With r2SCAN meta-GGA, we obtain for PbCd₄O₅ [I4/m] a volume of the unit cell of 278.6 Å³ and a number of formula units Z of 2.
With DFT (PBE), we obtain for ordered Ge₀.₅Si₀.₅C [P-4m2] a volume of the unit cell of 45.39 Å³ and a number of atoms in the cell of 4.